When La4BBr5 (space group #12) is calculated with r2SCAN+rVV10, the volume of the conventional unit cell (Z = 2) is 635.0 Å³.
We ran DFT (r2SCAN) on CdCr2Se3S (space group #44) and found that its unit-cell volume (Z = 4) is 608.7 Å³.
We ran DFT (r2SCAN) on alpha-strontium metasilicate (space group #15) and found that its unit cell volume is 894.0 Å³ and its number of atoms in the cell is 60.
When Ti2Ge (titanium germanide) (space group #140) is calculated with DFT (r2SCAN), the conventional cell volume (12 atoms) is 193.8 Å³.
When wolframite-type iron(III) vanadate is calculated with PET-OMat-S (machine-learned potential) (remark: not the ground state), the cell volume V is 123.5 Å³ and the number of atoms in the cell is 12.
We ran DFT (r2SCAN) on CsTlHfF6 (cesium thallium hafnium fluoride) (space group #149) and found that its unit cell volume (9 atoms) is 212.9 Å³.
When In2AlP2Sb (space group #44) is calculated with DFT (PBEsol), the unit cell volume (Z = 2) is 317.0 Å³.
We ran DFT (r2SCAN) on Zr4TaN5 (zirconium tantalum nitride) (space group #139) and found that its volume of the unit cell (Z = 2) is 235.0 Å³.
When LaB3O6 (lanthanum metaborate) (space group #5) is calculated with DFT (r2SCAN), the volume of the unit cell is 204.2 Å³ and the number of atoms in the cell is 20.
We ran r2SCAN+D3(BJ) on Si3GeS4 (space group #5) and found that its volume of the conventional unit cell (16 atoms) is 386.7 Å³ and its volume per atom is 24.17 Å³.
We ran HSEsol on L12 titanium trialuminide and found that its conventional cell volume is 60.84 Å³ and its number of atoms in the cell is 4.
We ran PBE+D3(BJ) on MoSSe (space group P63mc) and found that its cell volume is 110.5 Å³ and its number of atoms in the cell is 6.
When Pb2HgZn2Se5 (lead mercury zinc selenide) (space group #160) is calculated with DFT (PBEsol), the cell volume V (hexagonal axes, 30 atoms) is 865.0 Å³ and the volume per atom is 28.83 Å³.
When Bi2MgSnO6 (bismuth magnesium tin oxide) (space group #146) is calculated with DFT (r2SCAN), the unit cell volume (hexagonal axes) is 400.5 Å³, the number of atoms in the cell is 30 and the volume per atom is 13.35 Å³.
We ran SG4 on La2AgSi (space group Fm-3m) and found that its cell volume V (16 atoms) is 404.9 Å³.
We ran DFT (PBE) on Cu4SnAs10 (copper tin arsenide) (space group #160) and found that its cell volume V (hexagonal axes, 45 atoms) is 1040 Å³.